Calculated properties

r2SCAN gives HgCu₂SiTeS₃ (Cm, monoclinic) an effective mass of electrons of 0.20 m0.
r2SCAN+rVV10 gives C₁₈H₁₂N₆NiS₄ (P1̄, triclinic) a nearest-neighbour N–H distance of 1.02 Å, a nearest-neighbour C–H distance of 1.08 Å, a nearest-neighbour C–N distance of 1.16 Å, a nearest-neighbour C–C distance of 1.38 Å, a nearest-neighbour C–S distance of 1.73 Å and a nearest-neighbour Ni–S distance of 2.15 Å.
r2SCAN+rVV10 predicts that MgSrBaAsP (Cmc2₁, orthorhombic) has an effective mass of electrons of 0.51 m0.
r2SCAN+rVV10 predicts that ordered Mg₀.₅Cd₀.₅Se (Pmc2₁, orthorhombic) (at 300 kelvin) has a median mean free path (MFP) of heat-conducting phonons of 76 nm, a median heat-carrier speed of 1.7 km s⁻¹ and a median τ of heat-carrying phonons of 42 ps.